At the r²SCAN level, In7Sn2 [#162] shows a plasma energy of 9.07 eV, a root-mean-square Fermi velocity of 13.3 ×10⁵ m/s, a λ × ρ_0 of 8.22 ×10⁻¹⁶ Ω m², a smallest intraband plasma frequency of 9.01 eV, a maximum Drude plasma frequency of 9.10 eV and a best-axis ρλ of 8.09 ×10⁻¹⁶ Ω m².
At the r²SCAN level, CaLaIrO6 [P-31c] shows a plasma energy of 0.95 eV, a root-mean-square Fermi velocity of 1.01 ×10⁵ m/s, a λ × ρ_0 of 59.4 ×10⁻¹⁶ Ω m², a smallest intraband plasma frequency of 0.92 eV, a maximum Drude plasma frequency of 1.01 eV and a best-axis ρλ of 52.3 ×10⁻¹⁶ Ω m².
At the r²SCAN level, La5Ru [#12] shows a plasma energy of 2.46 eV, a root-mean-square Fermi velocity of 3.27 ×10⁵ m/s, a λ × ρ_0 of 28.4 ×10⁻¹⁶ Ω m², a smallest intraband plasma frequency of 1.84 eV, a maximum Drude plasma frequency of 2.82 eV and a best-axis ρλ of 22.4 ×10⁻¹⁶ Ω m².
According to r²SCAN, AuGe4La2Pt3 [#115] has a plasma energy of 4.77 eV, a root-mean-square Fermi velocity of 6.31 ×10⁵ m/s, a λ × ρ_0 of 14.1 ×10⁻¹⁶ Ω m², a smallest intraband plasma frequency of 3.49 eV, a maximum Drude plasma frequency of 5.30 eV and a best-axis ρλ of 11.7 ×10⁻¹⁶ Ω m².